Simulation summary

With r2SCAN-L, we obtain for Cs3As (tricesium arsenide) (space group P6_3cm, #185) a formation energy of -0.4 eV/atom.
With DFT-r2SCAN, we obtain for Bi1 O12 Y6 (space group R-3, #148) a formation energy of -3.3 eV/atom.
With DFT-r2SCAN, we obtain for Ba1 Ge1 Ir2 P1 (space group I4mm, #107) a bulk modulus of 95 GPa.
Calculations on Al1 At1 Ni1 O6 (space group P4_2nm, #102) with r2SCAN+U yield an energy above hull of 95 meV/atom, a density of 6.73 g/cm³ and a formation energy with spin-orbit coupling of -1.237 eV/atom.
Calculations on HfGaAl (space group Imma) with DFT-HSE06 yield a density of states within about 0.2 eV of the Fermi level of 0.170 states/eV per atom.
With DFT-HSE06, we obtain for C20H12Ag2O4 (space group C2/c, #15) a computed band gap of 3.7 eV.
Calculations on a-SbSe (atomic ratio Sb:Se = 44:56) with r2SCAN+rVV10 (remark: a learned potential made the glass) yield a density of 5.27 g/cm³.
With r2SCAN+rVV10, we obtain for the 99Ru Mössbauer effect in I3 Pr3 Ru1 (space group P2_1/m, #11) an isomer shift against Ru metal (Ru) of 0.44 mm/s.